Computed values

Within DFT-r2SCAN, Co<sub>4</sub>CuSn<sub>5</sub> in #123 (remark: doubtful) is found to have a unit-cell volume of 161.5 Å³, a number of atoms in the cell of 10 and a volume per atom of 16.15 Å³.
Within PET-OMat-S (machine-learned potential), HfSb in #129 is found to have a unit cell volume (4 atoms) of 92.53 Å³ and a volume per atom of 23.13 Å³.
Within MS-B86bl, CoPd3Zr2Si4 in C222 is found to have a unit-cell volume of 304.7 Å³ and a number of atoms in the cell of 20.
CuRu<sub>4</sub>Ni<sub>3</sub> in #10 was studied in DFT-r2SCAN, where its unit-cell volume (8 atoms) equals 98.56 Å³ and its volume per atom equals 12.32 Å³.
Within DFT-PBE, LiAgV<sub>2</sub>O<sub>4</sub> in #10 is found to have a unit cell volume (8 atoms) of 95.16 Å³.
Ni (nickel) was studied in DFT-r2SCAN, where its conventional cell volume (4 atoms) equals 42.12 Å³ and its volume per atom equals 10.53 Å³.
Mn<sub>4</sub>Ni<sub>3</sub>Pd in #229 was studied in DFT (LDA), where its cell volume V equals 186.8 Å³ and its number of formula units Z equals 2.
Within DFT-r2SCAN, LiAlO<sub>2</sub> (lithium aluminate) in #92 is found to have a volume of the unit cell (Z = 4) of 166.2 Å³ and a volume per atom of 10.39 Å³.
SiO<sub>2</sub> (silica) in #62 was studied in DFT-r2SCAN, where its unit cell volume equals 101.0 Å³ and its number of atoms in the cell equals 12.
Within DFT-HSE06, TlCdSbBr<sub>6</sub> in #149 is found to have a conventional cell volume (9 atoms) of 335.1 Å³.
CsC<sub>2</sub>N<sub>2</sub>I<sub>3</sub> in #59 was studied in r²SCAN+rVV10, where its unit cell volume (Z = 2) equals 485.0 Å³.
Within PET-OMat-S+D3(BJ) (machine-learned potential), Y<sub>2</sub>Sc<sub>3</sub>N<sub>5</sub> in #166 is found to have a unit cell volume (hexagonal axes, 30 atoms) of 374.1 Å³.
Within DFT-r2SCAN, SnCSi6 in I212121 is found to have a unit cell volume (Z = 4) of 587.9 Å³.
Within DFT-PBEsol, Ag<sub>3</sub>Zn<sub>8</sub> in #12 is found to have a volume of the unit cell of 320.3 Å³, a number of formula units Z of 2 and a volume per atom of 14.56 Å³.
Within DFT-PBEsol, Sb<sub>2</sub>AsS<sub>2</sub> in #12 is found to have a volume of the unit cell of 464.7 Å³, a number of atoms in the cell of 20 and a volume per atom of 23.23 Å³.
TiTaRh<sub>5</sub>Pt in #25 was studied in DFT-r2SCAN, where its unit-cell volume equals 114.8 Å³ and its number of atoms in the cell equals 8.
Within r²SCAN+rVV10, KLiPb<sub>2</sub>Br<sub>6</sub> in #146 is found to have a unit cell volume (hexagonal axes, 30 atoms) of 998.7 Å³ and a volume per atom of 33.29 Å³.
TiS3 in Cmcm was studied in GFN1-xTB (tight binding) (remark: doubtful: it relaxed to a cell whose proportions differ from the given one's by over 8%), where its unit cell volume equals 259.3 Å³ and its number of formula units Z equals 4.
Within r²SCAN+rVV10, ZrCCl<sub>8</sub> in #2 is found to have a unit-cell volume of 529.4 Å³ and a number of formula units Z of 2.
Within DFT-PBEsol, La<sub>2</sub>C in #166 is found to have a conventional cell volume (hexagonal axes) of 239.3 Å³ and a number of formula units Z of 3.
Within DFT-PBE, CoNi2P in I-4 is found to have a cell volume V of 345.9 Å³, a number of atoms in the cell of 32 and a volume per atom of 10.81 Å³.
Within EAM (force field), Fe<sub>5</sub>Co<sub>2</sub>Ni<sub>5</sub> in #12 is found to have a unit cell volume (24 atoms) of 270.2 Å³ and a volume per atom of 11.26 Å³.
Within DFT-r2SCAN, Pb<sub>2</sub>Zn<sub>5</sub>S<sub>5</sub>Se<sub>2</sub> in #160 is found to have a volume of the unit cell (hexagonal axes, Z = 3) of 1013 Å³.
CaRh<sub>6</sub>SiP<sub>3</sub> in #187 was studied in DFT-r2SCAN, where its conventional cell volume (11 atoms) equals 155.5 Å³.
Hf<sub>2</sub>Hg in #139 was studied in DFT-r2SCAN, where its volume of the unit cell (Z = 2) equals 129.1 Å³.
InGa<sub>3</sub>P<sub>2</sub>As<sub>2</sub> in #25 was studied in MACE-MPA-0 (machine-learned potential), where its unit cell volume equals 189.3 Å³, its number of formula units Z equals 1 and its volume per atom equals 23.66 Å³.
Within DFT-r2SCAN, Li<sub>2</sub>CuUS<sub>4</sub> in #10 is found to have a conventional cell volume of 147.8 Å³ and a number of atoms in the cell of 8.
Hf<sub>4</sub>Zn<sub>2</sub>Sn<sub>5</sub> in #10 was studied in DFT-PBEsol, where its unit-cell volume (11 atoms) equals 226.2 Å³.
SrIrCuZn in #160 was studied in DFT-PBEsol, where its conventional cell volume (hexagonal axes, Z = 3) equals 248.9 Å³.
Within BLYP, AuCu3-type TmPt<sub>3</sub> is found to have a volume of the unit cell of 72.56 Å³, a number of atoms in the cell of 4 and a volume per atom of 18.14 Å³.
Within BEEF-vdW, AlCo in #62 is found to have a unit cell volume (Z = 4) of 96.75 Å³.
Co<sub>2</sub>AlSiGe<sub>2</sub> in #115 was studied in DFT-r2SCAN, where its unit cell volume equals 83.62 Å³ and its number of formula units Z equals 1.